With DFT-HSE06, we obtain for a neutral Ga vacancy (next to 1 As and 3 P) in Ga5NP2As2 (space group #44) (30-site supercell, all Δμ = 0 relative to the elemental phases) (remark: doubtful: it includes the strain energy of another functional's geometry) a defect formation energy of 3.54 eV.
With DFT-r2SCAN, we obtain for 3R-LiTiS2 (space group R-3m) a rigidity modulus of 46.1 GPa, a Young's modulus of elasticity of 112 GPa, a Poisson ratio (ν) of 0.22, a D_calc of 3.04 g/cm3, a hydrostatic bulk modulus of 65.2 GPa and a Ranganathan–Ostoja-Starzewski anisotropy index of 0.39.
Calculations on a pair made of a substitutional Ta impurity at the Hf site and a Zr vacancy in HfZrO4 (space group #7) (compositionally ordered alloy) with DFT-HSE06 (remark: Ta_Hf–v_Zr(+1) can rearrange into a lower defect; the host may rearrange around Ta_Hf–v_Zr(+1); Ta_Hf–v_Zr can rearrange into a lower defect) yield a total magnetic moment in charge state +1 of 0 μ_B.
With DFT-r2SCAN, we obtain for Sc3TiTa3N8 (space group #166) a R(450 nm) of 29 %, a R(550 nm) of 17 %, a R(633 nm) of 52 % and a R(650 nm) of 56 %.
Calculations on a neutral Te vacancy in BiSiTe3 (space group #162) (Te-rich regime) with r2SCAN+rVV10 yield an E_f (unrelaxed) of 2.30 eV and a ΔM_tot of 0.0 μ_B.
Calculations on pyrite-type PdN2 with DFT-r2SCAN yield an enthalpy of formation of 0.42 eV atom⁻¹.
With r2SCAN+rVV10, we obtain for Np(IO3)4 (space group P42/n) a Np-projected spin moment magnitude from a calculation with spin-orbit coupling of 2.53 μ_B and a net spin magnetisation including spin-orbit coupling of 2.87 μB per formula unit.
Calculations on Sr3Bi2F (space group #62) with r2SCAN+rVV10 yield a N(E_F) of 0.21 per eV per atom.
With r2SCAN+DMFT at 600 K with a fixed double counting, paramagnetic, we obtain for beta-NiZn (space group #221) a DMFT gap in the paramagnetic phase of 0.0 eV, a DMFT mass enhancement 1/Z of 1.26, a Sommerfeld coefficient γ per formula unit from DMFT of 3.1 mJ/(mol K²), a largest DMFT instantaneous local moment m_inst along the spin quantisation axis of 0.87 μ_B and a maximum persistent local magnetic moment along one axis in the paramagnetic state (DMFT) of 0.06 μ_B.
With r2SCAN+D3(BJ), we obtain for MgP2O6 (space group #12) an electron effective mass of 0.47 mₑ.
Calculations on CsPu2F6 (space group C2/m) with DFT-r2SCAN yield a cell volume per atom of 23.8 Å3/atom.
Calculations on Y3IrAg2 (space group #164) with DFT-PBEsol yield an enthalpy of formation of -0.51 eV atom⁻¹.
Calculations on LaP5 (space group #11) with DFT-r2SCAN yield a K_0 of 40 GPa.
With MACE-MPA-0 (machine-learned potential), we obtain for NaAgCdSnS4 (space group #82) a K_0 of 40 GPa.
Calculations on La2H4Se (space group R-3m) with DFT-HSE06 yield a calculated bandgap energy of 2.87 eV.
Calculations on ScHfP2 (space group #141) with DFT-r2SCAN yield a cell volume per atom of 18.2 Å3/atom.